Simulation summary

## Ca6Bi3O2 [I4/mmm]
a learned potential, on slabs that it relaxed and DFT didn't results
Wulff-averaged surface energy from slabs optimized by a machine learning interatomic potential without DFT relaxation: 0.65 J m-2
Wulff area fraction of the main facet family from slabs relaxed with a machine-learning potential but not with DFT: 37 %
equilibrium morphology flatness from MLFF-optimised slabs without DFT re-optimisation: 1.423
equilibrium crystal shape (ECS) elongation from MLFF-relaxed slabs without DFT relaxation: 1
sphericity Ψ of the Wulff construction from slabs optimized with a machine-learned interatomic potential and not with DFT: 0.90

## Be<sub>3</sub>Al<sub>2</sub>Si<sub>6</sub>O<sub>18</sub> beryl
a learned potential, on slabs that it relaxed and DFT didn't results
Wulff-averaged surface energy from slabs optimized by a machine learning interatomic potential without DFT relaxation: 1.93 J m-2
Wulff area fraction of the main facet family from slabs relaxed with a machine-learning potential but not with DFT: 44 %
equilibrium morphology flatness from MLFF-optimised slabs without DFT re-optimisation: 1
equilibrium crystal shape (ECS) elongation from MLFF-relaxed slabs without DFT relaxation: 1.1
sphericity Ψ of the Wulff construction from slabs optimized with a machine-learned interatomic potential and not with DFT: 0.94